GeTiO4 (space group P63) by PBEsol => volume of the unit cell (12 atoms) 257.3 Å³
PuB6O12 (space group R-3, #148) by r2SCAN+rVV10 => volume of the unit cell (hexagonal axes, 57 atoms) 727.3 Å³
Fe2PdNi5 (space group Pbam, #55) by r²SCAN => volume of the conventional unit cell (Z = 2) 183.5 Å³
Y3GaN (space group Pm-3m, #221) by r2SCAN+rVV10 => volume of the unit cell (5 atoms) 105.3 Å³
Ag2PdSn (space group Pmmn, #59) by r²SCAN => unit cell volume (Z = 2) 141.8 Å³, volume per atom 17.73 Å³
TeSe2 (space group C2/m) by r2SCAN+rVV10 => unit-cell volume (12 atoms) 332.9 Å³, volume per atom 27.74 Å³
Zr2Nb6C3N5 (space group P3m1) by PET-MAD-S 1.6 (machine-learned potential) => cell volume V 188.3 Å³, number of atoms in the cell 16
Hf2Ta2CN3 (space group P3m1, #156) by optB88-vdW => unit cell volume 90.87 Å³, number of atoms in the cell 8
RbBiF4 (space group R-3m, #166) by r2SCAN+U => volume of the unit cell (hexagonal axes) 329.0 Å³, number of atoms in the cell 18, volume per atom 18.28 Å³
LaCuSe2 (space group P63/mmc) by HSE06 => volume of the unit cell (Z = 2) 269.2 Å³, volume per atom 33.65 Å³
PbCoF5 (space group P2_1/c, #14) by PBE+U => volume of the conventional unit cell (28 atoms) 456.7 Å³
GdLiAl3 (space group I4mm, #107) by PBEsol => cell volume V 189.3 Å³, number of atoms in the cell 10
NaLi3Au4Br8 (space group R-3m, #166) by PET-OMat-S (machine-learned potential) => volume of the unit cell (hexagonal axes) 1441 Å³, number of formula units Z 3, volume per atom 30.03 Å³
Cd3HgS3Te (space group P3m1, #156) by HISS => cell volume (8 atoms) 219.0 Å³, volume per atom 27.38 Å³
KSr2V4Si2N11 (space group P4bm, #100) by r²SCAN => cell volume V 555.2 Å³, number of formula units Z 2
Y2ZrN2S2 (space group P-6m2, #187) by PBE => unit-cell volume (7 atoms) 132.3 Å³
tantalum phosphide (space group Cmcm, #63) by SevenNet-0 (machine-learned potential) (remark: doubtful: it relaxed to a cell whose proportions differ from the given one's by over 8%) => unit cell volume (8 atoms) 123.0 Å³, volume per atom 15.37 Å³
Sc3S (space group Cmcm, #63) by MACE-MPA-0 (machine-learned potential) => cell volume V 323.6 Å³, number of atoms in the cell 16
In4Ga2NAs5 (space group C2, #5) by PBEsol => cell volume V 569.8 Å³, number of formula units Z 2
MgRh5 (space group P-62m, #189) by r2SCAN+D3(BJ) => conventional cell volume (Z = 1) 83.17 Å³
Si3Ge5 (space group P-43m) by GFN1-xTB (tight binding) => cell volume 187.4 Å³, number of formula units Z 1
Pb3ZnSe4 (space group P4/mmm) by PET-OMat-S (machine-learned potential) => cell volume V 223.0 Å³, number of atoms in the cell 8, volume per atom 27.87 Å³
GeSiO4 (space group Cmmm, #65) by PBE => cell volume V 107.2 Å³, number of atoms in the cell 12
A15 Mo3Sn (space group Pm-3n) by PBEsol => unit cell volume 129.8 Å³, number of formula units Z 2, volume per atom 16.22 Å³